Calculated properties

Within the learned potential PET-MAD (on structures that it relaxed and DFT didn't), ordered Na0.5Li0.5TaO3 (space group Immm) (ion: Li, by: vacancy) is found to have a vacancy-mediated Li migration barrier (MLIP) of 0.64 eV and an Em(V_Li) for 3D percolation (MLIP) of 2.72 eV.